Computed values

crystal	symmetry	functional	result
monoclinic TiSnS$_4$	C2/m	PBE+D3(BJ)	unit cell volume 245.6 Å³; number of formula units Z 2
orthorhombic Lu$_3$Mn$_4$Ge$_4$	Immm	r²SCAN	volume of the conventional unit cell 398.4 Å³; number of formula units Z 2
orthorhombic NbWRuNi$_5$	Pmm2	SG4	unit cell volume 97.63 Å³; number of atoms in the cell 8
trigonal Sn$_3$C$_2$Ge	P3m1	r²SCAN	conventional cell volume 119.2 Å³; number of formula units Z 1; volume per atom 19.87 Å³